With r2SCAN+U, we obtain for FeOsO4 (iron osmium oxide) in No. 14 a density of 8.04 g cm⁻³. With DFT-r2SCAN, we obtain for orthorhombic BaGe2 a density of 5.11 g cm⁻³, a formation energy ΔEcp relative to the most competing phases of -60 meV per atom and a cohesive energy (E_coh) of 3.90 eV atom⁻¹. When it is measured, the density is 5.14 g/cm³ (orthorhombic BaSi2 type). With DFT-PBE, we obtain for Mg3(BO3)I3 in No. 2 a density of 2.82 g cm⁻³, a formation energy ΔEcp relative to the most competing phases of 42 meV per atom and a cohesive energy (E_coh) of 4.30 eV atom⁻¹. With DFT-PBEsol, we obtain for Al3P2As in No. 156 a density of 2.836 g cm⁻³, an average distance from each atom to its closest neighbor of 2.382 angstrom, a unit cell dimension a of 3.917 angstrom, a lattice constant c of 9.597 angstrom and an average distance from the Al site to its 4 nearest neighbors of 2.399 angstrom. With DFT-PBE, we obtain for Pb2SnF6 (lead tin fluoride) in No. 44 a density of 6.66 g cm⁻³, a formation energy ΔEcp relative to the most competing phases of 26 meV per atom and a cohesive energy (E_coh) of 4.09 eV atom⁻¹. With r2SCAN+rVV10, we obtain for LiCaAs (lithium calcium arsenide) in No. 129 a density of 3.29 g cm⁻³, a formation energy ΔEcp relative to the most competing phases of 19 meV per atom and a cohesive energy (E_coh) of 3.52 eV atom⁻¹. With DFT-PBEsol, we obtain for the W-Be compound WBe2 in No. 227 a density of 10.88 g cm⁻³ and a D(EF) of 0.11 per eV per atom. Experimentally, WBe2 (P63/mmc) has a density of 10.744 g/cm³ (X-ray density). Calculations on Hg2GeF6 in No. 12 with r2SCAN+rVV10 yield a density of 7.22 g cm⁻³ and a cohesive energy (E_coh) of 3.32 eV atom⁻¹. With r2SCAN+rVV10, we obtain for Sb2O3 in C2/m a density of 5.56 g cm⁻³, a formation energy ΔEcp relative to the most competing phases of 20 meV per atom and a cohesive energy (E_coh) of 4.26 eV atom⁻¹. As measured, Sb2O3 (phase not stated) has a density of 5.82 g/cm³ and a cohesive energy of 4.14 eV per atom (heats of formation). With DFT-r2SCAN, we obtain for Sr3PuN4 (strontium plutonium nitride) in No. 42 a density of 6.68 g cm⁻³, a formation energy ΔEcp relative to the most competing phases of 3 meV per atom and a cohesive energy (E_coh) of 4.51 eV atom⁻¹. Calculations on ReB2 (rhenium boride) in No. 59 with DFT-PBE yield a density of 12.47 g cm⁻³, a formation energy ΔEcp relative to the most competing phases of 71 meV per atom, a cohesive energy (E_coh) of 7.14 eV atom⁻¹ and a D(EF) of 0.29 per eV per atom. Experiment gives ReB2 (P63/mmc) a density of 12.7 g/cm³. With DFT-r2SCAN, we obtain for CsBiS2 (cesium bismuth sulfide) in No. 166 a density of 5.49 g cm⁻³, a formation energy ΔEcp relative to the most competing phases of -19 meV per atom and a cohesive energy (E_coh) of 3.12 eV atom⁻¹. With DFT-r2SCAN, we obtain for AlVBPO8 in P1 a density of 2.37 g cm⁻³ and a cohesive energy (E_coh) of 6.04 eV atom⁻¹. Calculations on (S4)(PF6)2 in No. 2 with DFT-r2SCAN yield a density of 2.34 g cm⁻³, a formation energy ΔEcp relative to the most competing phases of 5 meV per atom and a cohesive energy (E_coh) of 3.72 eV atom⁻¹. With DFT-PBE, we obtain for Ni2PtSi in I4/mcm a density of 11.49 g cm⁻³, a formation energy ΔEcp relative to the most competing phases of -2 meV per atom, a cohesive energy (E_coh) of 5.41 eV atom⁻¹ and a D(EF) of 0.28 per eV per atom. With r2SCAN+rVV10, we obtain for Rb4I3Br in No. 166 a density of 3.59 g cm⁻³, a formation energy ΔEcp relative to the most competing phases of 4 meV per atom and a cohesive energy (E_coh) of 2.92 eV atom⁻¹.